Formula  Space group  System  Method  Remark  Result
CaPdTeO6  P-31c, no. 163  electrons as charge carriers  HSE06+SOC  -  largest ratio of power factor to scattering time at 300 K 21 ×10¹⁰ W/(m K² s); largest ratio of power factor to scattering time at 600 K 26 ×10¹⁰ W/(m K² s); largest ratio of power factor to scattering time at 900 K 26 ×10¹⁰ W/(m K² s)
SrAg2Sn3  P6/mmm, no. 191  -  MS0  -  N(E) within ~0.2 eV of E_F 0.332 states/eV per atom
Ba2In2O5 (barium indate)  C2/c, no. 15  -  DFT (r2SCAN)  has imaginary modes; without LO-TO splitting  highest Γ-point phonon frequency 655 1/cm
In2(CN2)3  R-3c  Mg on In's site, in equilibrium with the phases into which the crystal would decompose  r2SCAN with HSE06 band edges  further charges may be stable  formation energy with the Fermi level at midgap 1.09 eV
Rb3La(PO4)2  P-3m1, no. 164  -  DFT (r2SCAN)  -  mean atomic volume 17.4 Å3/atom
Na4RuN3  Cc, no. 9  -  r2SCAN shifted to the HSE06 gap  -  refractive index n_b at 589 nm 1.86; refractive index at 589 nm at 16° to the c axis 2.03; refractive index at 589 nm in a direction 41° from the a axis 2.36
Rb2Cd(SeO3)2  R-3m, no. 166  -  DFT (r2SCAN)  -  constant-volume specific heat (Cv, 298 K) 0.417 J/g·K
CsCl-type TiOs(100) slab  -  -  DFT (r2SCAN)  -  work function 3.24 eV